First-principles data

At the r2SCAN meta-GGA level, Ta3HfB8 in P6/mmm, hexagonal shows a unit cell volume of 111.4 Å³, a number of formula units Z of 1 and a volume per atom of 9.280 Å³. At the HSE06 hybrid DFT level, CoScB2 in Amm2, orthorhombic (remark: doubtful: it relaxed to a cell whose proportions differ from the given one's by over 8%) shows a unit cell volume (8 atoms) of 93.08 Å³. At the GGA-PBEsol level, hcp Mg in P63/mmc, hexagonal shows a unit cell volume (2 atoms) of 44.80 Å³. According to r2SCAN+rVV10, Mo3CoTe4 in P-1, triclinic has a unit cell volume of 375.8 Å³ and a number of formula units Z of 2. According to r2SCANh, Ti12La14O45 in P-3, trigonal has a unit cell volume of 870.5 Å³, a number of atoms in the cell of 71 and a volume per atom of 12.26 Å³. According to r2SCAN meta-GGA, LiIn in Pm-3m has a unit cell volume (Z = 1) of 38.44 Å³ and a volume per atom of 19.22 Å³. At the r2SCAN meta-GGA level, La2Pd5Ag in I4/mmm shows a unit cell volume (Z = 2) of 303.7 Å³ and a volume per atom of 18.98 Å³. At the SevenNet-l3i5 (machine-learned potential) level, PdKCsI3Cl in Pm, monoclinic shows a unit cell volume (Z = 1) of 316.0 Å³.